Calculated properties

- Cd₃BeCr₈S₁₆ (space group No. 186): r2SCAN unit cell volume (56 atoms) 1049 Å³, volume per atom 18.73 Å³
- AlB₃N₂As₂ (space group No. 156): GFN1-xTB (tight binding) unit cell volume 88.25 Å³, number of formula units Z 1